DFT results

When TaLaBa2O6 (C2/m, no. 12) (-0.5% axial strain in the [100] direction) is calculated with r²SCAN, the V/N is 16.2 Å3/atom. We ran r2SCAN+rVV10 on Hf3GeO8 (I-42m, no. 121) and found that its V/N is 10.7 Å3/atom. When the (111) facet of barium superoxide (C2/c, no. 15) is calculated with r2SCAN+rVV10, the E_surf is 0.46 J m-2. When C14H14N4O2 (P-1) is calculated with r2SCAN+rVV10, the mean net atomic charge of C from Bader analysis is 0.40 e, the mean net atomic charge of H from Bader analysis is 0.08 e, the mean net atomic charge of O from Bader analysis is -1.23 e and the mean net atomic charge of N from Bader analysis is -1.04 e. When CaIrF6 (C2/m) is calculated with r²SCAN, the Néel temperature is 1.7 K, the MFA critical temperature T_c is 4.9 K and the Curie-Weiss temperature θ_CW is -4.3 K. When Ni4FeMn3 (P2/m, no. 10) is calculated with GGA-PBEsol, the density of states within about 0.2 eV of the Fermi energy is 0.841 states/eV per atom, the near-E_F spin polarization is -42.86 % and the maximum local spin moment is 3.406 Bohr magnetons. We ran r2SCAN+rVV10 on Mg2Al2Te2S3 (P-3m1) and found that its K/G is 1.69, its longitudinal sound velocity v_L is 4.32 km/s, its transverse sound velocity is 2.48 km/s, its Debye-averaged speed of sound is 2.76 km/s, its Debye temperature is 285 K and its minimum lattice contribution to the thermal conductivity is 0.62 W m⁻¹ K⁻¹. We ran r²SCAN on IrCo5Sc6 (Cmmm, no. 65) and found that its elastic stiffness C11 is 198 GPa, its elastic stiffness C12 is 75.7 GPa, its elastic stiffness C13 is 59.8 GPa, its elastic stiffness C22 is 194 GPa, its elastic stiffness C23 is 59.6 GPa and its elastic stiffness C33 is 213 GPa.